Computed values

Crystal  Symmetry  Case  Functional  Result
orthorhombic RuSb2(101)/M'-GdTaO4(11-1)  -  -  r2SCAN+rVV10  W_sep 0.73 J/m2; minimum interfacial distance 2.18 Å; interface dipole barrier 0.28 eV
LiPbSb  P4/nmm  -  r2SCAN  hole eff. mass (directional harmonic avg.) 0.119 m₀
orthorhombic LiInSe2  Pna21, No. 33  In_i, at the allowed chemical potentials that minimize its formation energy  r2SCAN+rVV10 with HSE06 band edges  formation energy at the VBM for charge state +1 0.00 eV; formation energy at the VBM for charge state 0 2.58 eV; formation energy at the VBM for charge state -1 4.70 eV
zircon-type YbAsO4  -  -  HSE06  electronic part of the relative permittivity (εel) 3.29; refractive index n 1.81; birefringence 0.121; below-gap reflectance 0.083; optical polarizability 7.86 Å³ per formula unit
tetragonal RhAg4  I4/m, No. 87  [001] axis strained uniaxially by +2.4%  r2SCAN  volume 16.6 Å³ per atom
rhombohedral C4Cl3CoO4Sn  R3, No. 146  -  HSE06+BSE  first bright exciton energy EX 3.373 eV
Cs3EuF6  R-3m  -  r2SCAN  volume 26.1 Å³ per atom
GeIrSe  P21  Ir vacancy, site 2a at 0.28 0.64 0.04, in the growth that favours it most  r2SCAN with HSE06 band edges  formation energy at the VBM for charge state -1 3.87 eV; formation energy at the VBM for charge state -2 5.28 eV; formation energy at the VBM for charge state -3 6.83 eV